zinc-blende magnesium selenide (No. 216); full matrix elements in PBEsol, on HSE06's bands; mobility of holes computed using the full matrix elements: 17 cm²/Vs